DFT results

## CuZn(110) on MoB2(01−12) (rhombohedral MoB2 structure)
r²SCAN+rVV10 results
work of separation W_sep: 2.93 J/m2
work of adhesion (capped at twice the metal surface energy): 2.93 J/m2
wetting angle: 35 °
interfacial spacing d: 1.85 Å

## ScHfTaO₆ [P4₂nm, #102]
r²SCAN results
electron eff. mass (ab plane): 2.4 mₑ
effective electron mass in the c direction: 1.2 mₑ

## CoAlF₅ [Immm, #71]
r²SCAN results
wavenumber of the lowest-lying optical phonon at the Brillouin zone centre (negative if imaginary): 25.76 1/cm

## tungsten trioxide (001) with a niobium(110) overlayer
r²SCAN+rVV10 results
interfacial spacing d: 0.97 Å

## Fe₃Co [Cmme, #67]
r²SCAN results
450 nm reflectance: 52 %
550 nm reflectance: 53 %
633 nm reflectance: 55 %
650 nm reflectance: 56 %

## Sr2NiPd4Ga3 [P-4m2]
r²SCAN results
NN Pd–Ga separation: 2.53 Å
NN Ni–Pd separation: 2.55 Å
NN Sr–Pd separation: 3.24 Å

## Na2CrTe2 [Pnnm]
r²SCAN results
calculated energy band gap: 1.37 eV

## CrMn₂Pt [Fm3̄m, #225]
GGA-PBEsol results
remark: doubtful
total magnetic moment per atom: 1.39 Bohr magnetons per atom